First-principles data

F5Li2OW (Cm, #8) | DFT-r2SCAN | mass density 5.403 g/cc | average nearest-neighbor distance 1.918 Å | a-axis length 4.904 Å | length of lattice vector b 8.541 Å | lattice parameter c 4.531 Å | cell angle beta (conventional cell) 90.59 °